Computed values

Ni3In2Bi2 in C2/m, (110) surface, 4.0 Å film by r2SCAN → density of states within about 0.2 eV of the Fermi level 0.614 states/eV per atom
ordered PCl1.5I1.5 in P31m by rev-vdW-DF2 → volume 38 Å³ per atom
AgAl in R-3m by PBEsol → volume 16 Å³ per atom
gamma-Si3N4 by PBEsol → mean electron effective mass 0.38 electron masses [expt.: Si3N4 (amorphous): electron mass = 0.5 m_e (film, approximate value)]